Simulation summary

formula, space group, case, theory, result
HfZrO4, Pc, "Al on Zr's site next to W on Hf's site, an ordered alloy", hybrid DFT (HSE06), pair binding energy for (Al(Zr)–W(Hf))²⁺ from Al(Zr)⁰ + W(Hf)²⁺ (positive if bound) 0.39 eV; pair binding energy for (Al(Zr)–W(Hf))⁺ from Al(Zr)⁻ + W(Hf)²⁺ (positive if bound) 0.67 eV; pair binding energy for (Al(Zr)–W(Hf))⁰ from Al(Zr)⁻ + W(Hf)⁺ (positive if bound) 0.38 eV; pair binding energy for (Al(Zr)–W(Hf))⁻ from Al(Zr)⁻ + W(Hf)⁰ (positive if bound) 0.06 eV; pair binding energy for (Al(Zr)–W(Hf))²⁻ from Al(Zr)⁻ + W(Hf)⁻ (positive if bound) 0.12 eV; pair binding energy for (Al(Zr)–W(Hf))³⁻ from Al(Zr)⁻ + W(Hf)²⁻ (positive if bound) 0.08 eV
Y4PTe3, "Cmmm, #65", "(201) facet, outermost layer Y, subsurface Y2PTe3", r2SCAN+rVV10, displacement of surface yttrium atoms away from the middle of the slab -0.40 Å